Computed values

Within G0W0 from HSE06, K2IrTlH6 (Fm-3m) (start: HSE06) is found to have a min. E_g^dir (G0W0, HSE06 start) of 3.64 eV and an E_g^dir − E_g (HSE06+G0W0) of 0.03 eV.

CaC2-type barium dioxide was studied in G0W0 from HSE06, where its min. E_g^dir (G0W0, HSE06 start) equals 5.22 eV and its E_g^dir − E_g (HSE06+G0W0) equals 0.00 eV.

Within G0W0 from HSE06, rhombohedral ZnMoN2 (R3m) (start: HSE06) is found to have a min. E_g^dir (G0W0, HSE06 start) of 1.23 eV and an E_g^dir − E_g (HSE06+G0W0) of 1.01 eV.

orthorhombic MgSe2 (Pnnm) was studied in G0W0 from HSE06, where its min. E_g^dir (G0W0, HSE06 start) equals 2.92 eV and its E_g^dir − E_g (HSE06+G0W0) equals 0.14 eV.

TlIO4 (I41/a) was studied in G0W0 from HSE06, where its min. E_g^dir (G0W0, HSE06 start) equals 4.82 eV and its E_g^dir − E_g (HSE06+G0W0) equals 0.11 eV.

BaPtH4 (C2/c) was studied in G0W0 from HSE06, where its min. E_g^dir (G0W0, HSE06 start) equals 4.86 eV and its E_g^dir − E_g (HSE06+G0W0) equals 0.15 eV.

Within G0W0 from HSE06, RbBrO3 (R3m) (start: HSE06) is found to have a min. E_g^dir (G0W0, HSE06 start) of 7.41 eV and an E_g^dir − E_g (HSE06+G0W0) of 0.00 eV.